r2SCAN gives Mg2MnVN4 (Pmn2_1) a formation energy per atom of -0.94 eV per atom.

r2SCAN+rVV10 gives ZrV3C4 (Pmm2) (remark: doubtful: it includes the strain energy of another functional's geometry) a formation energy per atom of -0.10 eV per atom.

r2SCAN+rVV10 gives C5H6N2O2S (P-1) a formation energy per atom of -0.25 eV per atom.

RPA@r2SCAN gives Hf2ZrWN4 (P3m1) a formation energy per atom of -1.26 eV per atom.